Computed values

r2SCANh predicts that rhombohedral HgCdTeSe in R3m has a calculated smallest direct gap of 0.45 eV, a mass density of 6.76 g/cm3 and a formation energy ΔE_cp relative to the most competing phases of 41 meV atom⁻¹.

HSE gives triclinic Te3SeO8 in P-1 a calculated smallest direct gap of 4.00 eV, a calculated fundamental gap including spin–orbit effects of 3.88 eV and a calculated direct gap E_g,dir with spin-orbit coupling included of 3.92 eV.

HSE predicts that cubic Rb2TlGaF6 in Fm-3m has a calculated smallest direct gap of 6.15 eV, a calculated fundamental gap including spin–orbit effects of 5.48 eV and a calculated direct gap E_g,dir with spin-orbit coupling included of 5.94 eV.

r2SCAN+U+rVV10 predicts that triclinic KMn2PdBr8 in P-1 has a calculated smallest direct gap of 0.64 eV.